With r2SCAN meta-GGA, we obtain for Br2ClI3Rb2Zr (Cm) a volume of the unit cell of 705.2 Å³, a number of atoms in the cell of 18 and a volume per atom of 39.18 Å³. Calculations on Br5RbZn2 (C2) with WC yield a volume of the unit cell of 496.1 Å³, a number of atoms in the cell of 16 and a volume per atom of 31.01 Å³. With r2SCAN meta-GGA, we obtain for BeCd3S4 (P-43m) a volume of the unit cell of 177.5 Å³, a number of atoms in the cell of 8 and a volume per atom of 22.19 Å³. With PBE+D3(BJ), we obtain for Al2SeS (P3m1) a volume of the unit cell of 366.9 Å³ and a number of formula units Z of 4. With DFT (PBEsol), we obtain for AgInS2 (C2/m) (remark: doubtful: it relaxed to a cell whose proportions differ from the given one's by over 8%) a volume of the unit cell (Z = 2) of 188.6 Å³. Calculations on AlAs2In3N2 (Cm) with DFT (PBEsol) yield a volume of the unit cell (16 atoms) of 340.5 Å³ and a volume per atom of 21.28 Å³. With r2SCAN meta-GGA, we obtain for Ba5P3 (P63/mcm) a volume of the unit cell of 573.4 Å³, a number of formula units Z of 2 and a volume per atom of 35.84 Å³. With r²SCAN+rVV10, we obtain for InLaSb (I41md) a volume of the unit cell of 368.1 Å³ and a number of formula units Z of 4. Calculations on AgMgNaO4Si (Pc) with r2SCAN meta-GGA yield a volume of the unit cell of 205.6 Å³, a number of atoms in the cell of 16 and a volume per atom of 12.85 Å³. With r²SCAN+rVV10, we obtain for Bi6In12Mg (R-3m) a volume of the unit cell (hexagonal axes, 57 atoms) of 1622 Å³ and a volume per atom of 28.46 Å³. With DFT (PBEsol), we obtain for FeMo4Sc (C2/m) a volume of the unit cell of 182.8 Å³ and a number of formula units Z of 2. With DFT (PBEsol), we obtain for Bi2O6PbZr (R3) a volume of the unit cell (hexagonal axes) of 468.4 Å³ and a number of formula units Z of 3. Calculations on Al2B2GaP5 (Cm) with r2SCAN meta-GGA yield a volume of the unit cell (20 atoms) of 332.3 Å³. With r²SCAN+U, we obtain for NaO6RuSrTi (P-1) a volume of the unit cell (20 atoms) of 231.4 Å³. With r2SCAN meta-GGA, we obtain for Au3InO6 (P-1) a volume of the unit cell of 137.3 Å³ and a number of formula units Z of 1. With r2SCAN meta-GGA, we obtain for La2PdAl10 (I4/mmm) a volume of the unit cell (Z = 2) of 525.5 Å³.